GaAlO3 (space group Pnma), temperature: 300 by DFT-HSE06 => lattice thermal conductivity along c at 300 K by the Boltzmann equation in HSE06 15.67 W/(m K)
Ga5As3Sb2 (space group Cm), neutral Ga vacancy (next to 4 As), 30-atom supercell, elemental reference states by DFT-HSE06 (remark: doubtful: it includes the strain energy of another functional's geometry) => formation energy 4.0 eV
Ga5As2Sb3 (space group R3m) by WC => formation energy -0.2 eV per atom
La3AuAl3 (space group C2/m) by DFT-r2SCAN => reflectance (450 nm) 58 %, reflectance (550 nm) 56 %, reflectance (633 nm) 55 %, reflectance (650 nm) 55 %
Gd2MgRhO6 (space group P2_1/c) by DFT-r2SCAN => plasma frequency 0.37 eV, rms Fermi velocity 0.87 ×10⁵ m/s, resistivity times mean free path 340 ×10⁻¹⁶ Ω m², lowest plasma frequency 0.30 eV, highest plasma frequency 0.44 eV, resistivity times mean free path along best axis 256 ×10⁻¹⁶ Ω m²
Au5Sn (space group R32) by DFT-r2SCAN => states at the Fermi level 0.28 per eV per atom
Mg2NiIrO6 (space group P2_1/c) by r2SCAN+U => bulk modulus 162 GPa
Zn5GeAs2S4 (space group P-4m2) by DFT-r2SCAN => volume 21 Å³ per atom